Simulation summary

orthorhombic YRhZn₂ [Cmcm] was studied in DFT (r2SCAN), where its volume of the conventional unit cell equals 284.5 Å³ and its number of formula units Z equals 4. trigonal Cr₃TaCN₃ [P3m1] was studied in PET-MAD-S 1.6 (machine-learned potential), where its volume of the conventional unit cell equals 71.26 Å³ and its number of atoms in the cell equals 8. monoclinic LiIn₂S₃I [Cm] was studied in DFT (PBEsol), where its volume of the conventional unit cell equals 372.4 Å³ and its number of atoms in the cell equals 14. tetragonal LaBiAl₂O₆ [P4₂/mcm] was studied in DFT (PBEsol), where its volume of the conventional unit cell equals 214.7 Å³ and its number of formula units Z equals 2. Within r²SCAN+rVV10, monoclinic KBF₂(OH)₂ [Cc] is found to have a volume of the conventional unit cell of 357.1 Å³ and a number of atoms in the cell of 32. monoclinic GeSiB₅ [P2₁/c] was studied in DFT (r2SCAN), where its volume of the conventional unit cell (Z = 4) equals 301.3 Å³. Within MACE-MPA-0 (machine-learned potential), orthorhombic MgNb₂S₄ [Pnnm] is found to have a volume of the conventional unit cell (Z = 2) of 252.6 Å³. orthorhombic ScNiAl₂ [Cmcm] was studied in DFT (r2SCAN), where its volume of the conventional unit cell equals 252.4 Å³ and its number of formula units Z equals 4.